Calculated properties

According to r²SCAN+rVV10, Hg5At2 in C2/m has a ΔE_hull of 9 meV atom⁻¹, a ρ of 10.51 g/cm3 and a ΔHf (incl. SOC) of -0.055 eV atom⁻¹.

At the r2SCAN level, ordered Sr2Ge0.5Si0.5 in R-3m shows a ΔE_hull of 7 meV atom⁻¹, an energy of cohesion of 3.17 eV atom⁻¹ and a ρ of 3.36 g/cm3.